Simulation summary

Compound	Symmetry	Functional	States at Fermi level with spin-orbit coupling [per eV per atom]
intermetallic HfPd₂Ga₂	Pmmn	r2SCAN meta-GGA	0.42